Q: What does DFT-LDA give for Sc5SiSe2S2 [C2/m]?
A: The unit cell volume is 364.7 Å³ and the number of atoms in the cell is 20.

Q: What does PET-OMat-S (machine-learned potential) give for FeSi2 [P4/mmm]?
A: The conventional cell volume is 37.55 Å³ and the number of atoms in the cell is 3.

Q: What does rev-vdW-DF2 give for cubic BN?
A: The cell volume (Z = 4) is 47.46 Å³.

Task: estimate the r2SCAN+rVV10 result for CSe [P213].
Answer: cell volume 229.9 Å³ and number of formula units Z 4

Task: estimate the DFT (PBEsol) result for Ag6Te2Se6BrCl [R3m].
Answer: unit cell volume (hexagonal axes) 1303 Å³ and number of formula units Z 3

Task: estimate the HSE06 hybrid DFT result for PdNi2AgCu2 [Cmmm] (remark: doubtful).
Answer: unit-cell volume (Z = 2) 193.0 Å³ and volume per atom 16.08 Å³

Task: estimate the PET-OMat-S (machine-learned potential) result for Ti3RhCo4Ir4 [P2/m].
Answer: unit cell volume (Z = 1) 158.5 Å³ and volume per atom 13.21 Å³

Q: What does DFT (PBEsol) give for Np4S3O [Pm-3m]?
A: The volume of the conventional unit cell (Z = 1) is 147.4 Å³.